compound, space group, theory, E_g^dir − E_g (DD-r2SCANH) [eV]
TlOH, "P213, no. 198", DD-r2SCANH with spin-orbit coupling, 0.00
Cd(NO3)Br, Pc, DD-r2SCANH with spin-orbit coupling, 0.03